DFT results

Formula & Symmetry & Method & Theoretical band gap [eV] \\
\hline
AgCuIn$_{2}$Te$_{2}$Se$_{2}$ & C2, no. 5 & HSE06 & 0.8 \\